| formula | symmetry | case | theory | electronic heat capacity coefficient [mJ/(mol K²)] |
|---|---|---|---|---|
| ZrTi3Ta4Si4 | I4mm | - | PBEsol+DMFT | 19.07 |
| MnCrSi2 | P21, monoclinic | - | PBEsol+DMFT | 23.336 |
| Cu2CoAl3 | P4/mmm, tetragonal | - | PBEsol+DMFT | 10.350 |
| Ba2CaTcO6 | I4/m | - | PBEsol+DMFT | 26.30 |
| Co3Pd | P63/mmc, hexagonal | (0001) slab, 8.2 Å thick film | PBEsol+DMFT | 161.88 |
| ordered Ba0.5Sr0.5NbO3 | Fm-3m, cubic | at a pressure of 10 GPa | PBEsol+DMFT | 3.745 |
| LuCoPO | P4/nmm, tetragonal | under biaxial strain of -1.5% in the (001) plane | PBEsol+DMFT | 10.044 |
| VNbWRu3 | P4mm | on the lattice of TaNbWRu3 | PBEsol+DMFT | 14.148 |